1. Co1 Fe4 [I4/mmm]: r2SCAN total spin moment per formula unit 12.41 μB
2. AgTlVO4 [Pnma]: r2SCAN total spin moment per formula unit 0.00 μB
3. SrBeF4 [Pna21]: r2SCAN total spin moment per formula unit 0.00 μB
4. Bi2 O6 Sr1 [P-31m]: r²SCAN+rVV10 total spin moment per formula unit 0.00 μB
5. Cr3Co6In2Ga [Immm]: vdW-DF-cx (remark: another spin order may be lower) total spin moment per formula unit 9.23 μB
6. Sc2WTe5 [P63/mmc]: r²SCAN+rVV10 total spin moment per formula unit 0.00 μB
7. Cs3 Li2 Mn2 O8 [Cm]: r²SCAN+U (remark: the magnetic order is undecided) total spin moment per formula unit 3.0 μB
8. CaTa2O6 (calcium metatantalate) [P-31m]: r²SCAN+rVV10 total spin moment per formula unit 0.00 μB
9. CsSbO3 [R-3]: r²SCAN+rVV10 total spin moment per formula unit 0.00 μB
10. Te3 Y1 Zr2 [P-6m2]: r²SCAN+rVV10 total spin moment per formula unit 0.00 μB
11. Cd1 Pb1 S2 [R-3m]: r2SCAN total spin moment per formula unit 0.00 μB
12. RuNbO4 [Pbcn]: r2SCAN total spin moment per formula unit 0.00 μB
13. brucite magnesium hydroxide [P-3m1]: HSE06+D3 total spin moment per formula unit 0.00 μB
14. Ag8 Al4 Ba1 [I4/mmm]: r2SCAN total spin moment per formula unit 0.00 μB
15. Al1 Na2 O12 P3 Sn1 [Cc]: PBE0 total spin moment per formula unit 0.00 μB
16. RbNaPb2Se3 [P-1]: PBEsol total spin moment per formula unit 0.00 μB
17. Ge4 Li8 Pb3 S16 Sr1 [I-4m2]: r2SCAN total spin moment per formula unit 0.00 μB
18. Cs2AgVTe4 [Fddd]: PBE total spin moment per formula unit 0.00 μB
19. MnSiN2 (manganese silicon nitride) [Pna21]: r2SCAN total spin moment per formula unit 0.00 μB
20. Mn2 S8 Zr3 [C2/m]: r2SCAN (remark: other calculations of this phase find no net moment) total spin moment per formula unit 10.00 μB
21. Fe3 Pd1 Zr2 [R-3m]: r2SCAN total spin moment per formula unit 0.00 μB
22. Cr3 Fe2 S6 [R-3]: PBE total spin moment per formula unit 1.99 μB
23. VFe2Ni5 [I4/mmm]: PBEsol (remark: doubtful; another spin order may be lower) total spin moment per formula unit 6.12 μB
24. Co1 Cu2 Ni2 [R3m]: r2SCAN (remark: another spin order may be lower) total spin moment per formula unit 2.94 μB